Q: What does r²SCAN give for Sc2Mg2Au3Zn [P-4m2, No. 115] (remark: metallic, and in good metals electrons carry most of the heat)?
A: The electron thermal conductivity ke at 300 K (WF law) is 41 W/(m·K), the Pugh's ductility index (B/G) is 2.53, the vl is 4.04 km/s, the S-wave velocity VS is 2.05 km/s, the Debye sound velocity vD is 2.30 km/s, the characteristic Debye temperature Θ is 261 K and the theoretical minimum κL is 0.66 W/(m·K).

Task: estimate the r²SCAN result for ordered Ta0.625Nb0.375 [P4/mmm, No. 123] (remark: metallic, and in good metals electrons carry most of the heat).
Answer: electron thermal conductivity ke at 300 K (WF law) 40 W/(m·K), Pugh's ductility index (B/G) 3.67, vl 4.39 km/s, S-wave velocity VS 1.96 km/s, Debye sound velocity vD 2.21 km/s, characteristic Debye temperature Θ 251 K and theoretical minimum κL 0.67 W/(m·K)

Task: estimate the r2SCAN+U result for platinum cobalt oxide delafossite (at 300 K) (remark: metallic, and in good metals electrons carry most of the heat; the lattice part leaves out scattering by electrons, so may be too high).
Answer: charge-carrier thermal conductivity LσT at 300 K calculated with r²SCAN 190 W/(m·K), κL,a 130 W/(m·K), b-direction phonon thermal conductivity kph 130 W/(m·K) and c-axis lattice thermal conductivity 140 W/(m·K)

Task: estimate the r²SCAN result for TiRh2Cu [P4/mmm, No. 123] (remark: metallic, and in good metals electrons carry most of the heat).
Answer: electron thermal conductivity ke at 300 K (WF law) 22 W/(m·K), Pugh's ductility index (B/G) 2.48, vl 5.88 km/s, S-wave velocity VS 3.01 km/s, Debye sound velocity vD 3.37 km/s, characteristic Debye temperature Θ 422 K and theoretical minimum κL 1.2 W/(m·K)

Q: What does r²SCAN give for BaMgPt2Al [I-4m2, No. 119] (remark: metallic, and in good metals electrons carry most of the heat)?
A: The electron thermal conductivity ke at 300 K (WF law) is 45 W/(m·K), the Pugh's ductility index (B/G) is 2.82, the vl is 3.61 km/s, the S-wave velocity VS is 1.77 km/s, the Debye sound velocity vD is 1.99 km/s, the characteristic Debye temperature Θ is 212 K and the theoretical minimum κL is 0.51 W/(m·K).

Task: estimate the r²SCAN result for Ag5In [P-62m, No. 189] (remark: metallic, and in good metals electrons carry most of the heat).
Answer: electron thermal conductivity ke at 300 K (WF law) 160 W/(m·K), Pugh's ductility index (B/G) 3.65, vl 3.63 km/s, S-wave velocity VS 1.63 km/s, Debye sound velocity vD 1.83 km/s, characteristic Debye temperature Θ 209 K and theoretical minimum κL 0.56 W/(m·K)

Q: What does r²SCAN give for LaNi2AsN [Cmcm, No. 63] (remark: metallic, and in good metals electrons carry most of the heat)?
A: The electron thermal conductivity ke at 300 K (WF law) is 19 W/(m·K), the Pugh's ductility index (B/G) is 1.89, the vl is 5.67 km/s, the S-wave velocity VS is 3.16 km/s, the Debye sound velocity vD is 3.52 km/s, the characteristic Debye temperature Θ is 429 K and the theoretical minimum κL is 1.1 W/(m·K).

Q: What does r²SCAN give for Ca2CuZn6 [P-3m1] (remark: metallic, and in good metals electrons carry most of the heat)?
A: The electron thermal conductivity ke at 300 K (WF law) is 27 W/(m·K), the Pugh's ductility index (B/G) is 3.77, the vl is 3.93 km/s, the S-wave velocity VS is 1.74 km/s, the Debye sound velocity vD is 1.96 km/s, the characteristic Debye temperature Θ is 224 K and the theoretical minimum κL is 0.60 W/(m·K).

Q: What does r²SCAN give for Nb3MoCo2 [Fmm2, No. 42] (remark: metallic, and in good metals electrons carry most of the heat)?
A: The electron thermal conductivity ke at 300 K (WF law) is 14 W/(m·K), the Pugh's ductility index (B/G) is 2.84, the vl is 6.04 km/s, the S-wave velocity VS is 2.96 km/s, the Debye sound velocity vD is 3.32 km/s, the characteristic Debye temperature Θ is 401 K and the theoretical minimum κL is 1.1 W/(m·K).

Task: estimate the r²SCAN result for SrZn2InGa [Imm2] (remark: metallic, and in good metals electrons carry most of the heat).
Answer: electron thermal conductivity ke at 300 K (WF law) 49 W/(m·K), Pugh's ductility index (B/G) 1.54, vl 4.11 km/s, S-wave velocity VS 2.43 km/s, Debye sound velocity vD 2.69 km/s, characteristic Debye temperature Θ 286 K and theoretical minimum κL 0.64 W/(m·K)

Q: What does r2SCAN+rVV10 give for 1T-palladium ditelluride (at 300 K) (remark: metallic, and in good metals electrons carry most of the heat; the lattice part leaves out scattering by electrons, so may be too high)?
A: The charge-carrier thermal conductivity LσT at 300 K calculated with r²SCAN is 31 W/(m·K), the lattice thermal conductivity κL is 7.0 W/(m·K), the κL (isotopically pure) is 7.2 W/(m·K), the phonon thermal conductivity κph in grains of size 100 nm is 5.3 W/(m·K), the lattice thermal diffusivity is 4.3 mm²/s, the constant-volume heat capacity is 1.64 MJ/(m³ K) and the heat-capacity-weighted mean anharmonic linewidth relative to frequency (%) is 0.92.

Task: estimate the r²SCAN result for NiCu2Al3 [P4/mmm, No. 123] (remark: metallic, and in good metals electrons carry most of the heat).
Answer: electron thermal conductivity ke at 300 K (WF law) 100 W/(m·K), Pugh's ductility index (B/G) 2.26, vl 6.36 km/s, S-wave velocity VS 3.35 km/s, Debye sound velocity vD 3.75 km/s, characteristic Debye temperature Θ 481 K and theoretical minimum κL 1.4 W/(m·K)

Q: What does r²SCAN give for Pt5InP [P4/mmm, No. 123] (remark: metallic, and in good metals electrons carry most of the heat)?
A: The electron thermal conductivity ke at 300 K (WF law) is 43 W/(m·K), the Pugh's ductility index (B/G) is 3.42, the vl is 4.31 km/s, the S-wave velocity VS is 1.98 km/s, the Debye sound velocity vD is 2.23 km/s, the characteristic Debye temperature Θ is 264 K and the theoretical minimum κL is 0.73 W/(m·K).

Q: What does r²SCAN give for CaYPd4Al2 [P-6m2, No. 187] (remark: metallic, and in good metals electrons carry most of the heat)?
A: The electron thermal conductivity ke at 300 K (WF law) is 51 W/(m·K), the Pugh's ductility index (B/G) is 2.48, the vl is 4.40 km/s, the S-wave velocity VS is 2.25 km/s, the Debye sound velocity vD is 2.52 km/s, the characteristic Debye temperature Θ is 281 K and the theoretical minimum κL is 0.69 W/(m·K).

Q: What does r²SCAN give for LaNiRh2B [P4/mmm] (remark: metallic, and in good metals electrons carry most of the heat)?
A: The electron thermal conductivity ke at 300 K (WF law) is 43 W/(m·K), the Pugh's ductility index (B/G) is 3.03, the vl is 5.09 km/s, the S-wave velocity VS is 2.43 km/s, the Debye sound velocity vD is 2.74 km/s, the characteristic Debye temperature Θ is 332 K and the theoretical minimum κL is 0.92 W/(m·K).

Task: estimate the r²SCAN result for SrTi2Pt2 [I4/mmm] (remark: metallic, and in good metals electrons carry most of the heat).
Answer: electron thermal conductivity ke at 300 K (WF law) 31 W/(m·K), Pugh's ductility index (B/G) 2.51, vl 4.29 km/s, S-wave velocity VS 2.19 km/s, Debye sound velocity vD 2.45 km/s, characteristic Debye temperature Θ 265 K and theoretical minimum κL 0.64 W/(m·K)